Ca1 O6 Sn1 Ti2 (Pmc21, #26) | Meep, on r²SCAN with the gap of HSE06 | zone efficiency of a planar lens at 633 nm 56 %